Calculated properties

Zr-Pt-Al compound Zr2Pt2Al (P4/mbm, no. 127); r²SCAN; Zr–Pt nearest-neighbor distance 2.68 Å; Pt–Al nearest-neighbor distance 2.87 Å
KMgH3 (Pm-3m); the Bethe-Salpeter equation (on r2SCAN's bands); BSE binding energy of the lowest singlet exciton 0.765 eV; ΔE_ST 597.3 meV; first bright exciton's oscillator strength in its most strongly absorbed polarisation 43.0 per nm³; total oscillator strength per unit volume of the lowest-energy bright exciton 43.02 per nm³; energy of the first non-dark singlet exciton relative to the lowest singlet 0.000 meV; energy of the first bright exciton relative to the lowest singlet exciton 0.000 meV